Computed values

Task: estimate the r2SCAN result for Eu3Ga2P4 in C2/c.
Answer: αs (opaque sample) 68 %, luminous transmittance T_lum for a 10 nm thin film 52 %, width of the energy range where the principal components of Re ε differ in sign 0.00 eV and mean imaginary dielectric constant ε₂ due to interband transitions at wavelengths of 800 to 2500 nm 8.0

Q: What does r2SCAN give for triclinic Y₃AuO₆ in P1̄, #2?
A: The low-frequency dielectric constant is 14.6.